CuInSc2 in Fm-3m | r2SCAN | energy above hull: 72 meV/atom | cohesive energy: 3.96 eV/atom | states at Fermi level: 0.59 per eV per atom | unenhanced Sommerfeld coefficient: 5.60 mJ/(mol K²) | density: 5.59 g/cm³
B6Ba7O18Pt in R-3 | r2SCAN | vibrational entropy (50 K): 77 J/(mol K) | vibrational entropy (100 K): 224 J/(mol K) | vibrational entropy (200 K): 483 J/(mol K) | vibrational entropy (298 K): 685 J/(mol K) | vibrational entropy (600 K): 1123 J/(mol K) | vibrational entropy (1000 K): 1498 J/(mol K)
Ti2Se3Te in P-6m2 | PBEsol+DMFT | electronic heat capacity coefficient γ: 5.172 mJ/(mol K²)
Zn2GaV3O8 in R-3 | r2SCAN+U | isochoric heat capacity (50 K): 24 J/(mol K) | isochoric heat capacity (100 K): 87 J/(mol K) | isochoric heat capacity (200 K): 199 J/(mol K) | isochoric heat capacity (298 K): 262 J/(mol K) | isochoric heat capacity (600 K): 323 J/(mol K) | isochoric heat capacity (1000 K): 339 J/(mol K)
Tl3Co(NO2)6 in Fm-3 | r2SCAN+U | vibrational entropy (50 K): 121 J/(mol K) | vibrational entropy (100 K): 251 J/(mol K) | vibrational entropy (200 K): 442 J/(mol K) | vibrational entropy (298 K): 581 J/(mol K) | vibrational entropy (600 K): 873 J/(mol K) | vibrational entropy (1000 K): 1124 J/(mol K)
pyrochlore Mn2O7Y2 | r2SCAN+U | vibrational entropy (50 K): 8 J/(mol K) | vibrational entropy (100 K): 36 J/(mol K) | vibrational entropy (200 K): 112 J/(mol K) | vibrational entropy (298 K): 185 J/(mol K) | vibrational entropy (600 K): 346 J/(mol K) | vibrational entropy (1000 K): 480 J/(mol K)
BaCu2SnTe4 in I222 | r2SCAN+rVV10 | energy above hull: 92 meV/atom | cohesive energy: 3.56 eV/atom | states at Fermi level: 0.012 per eV per atom | unenhanced Sommerfeld coefficient: 0.24 mJ/(mol K²) | density: 5.71 g/cm³ | formation energy with spin-orbit coupling: -0.556 eV/atom
Ca8Pt2Zn in Cm | r2SCAN | energy above hull: 65 meV/atom | cohesive energy: 3.13 eV/atom | states at Fermi level: 0.71 per eV per atom | unenhanced Sommerfeld coefficient: 18.5 mJ/(mol K²) | density: 3.82 g/cm³ | formation energy with spin-orbit coupling: -0.436 eV/atom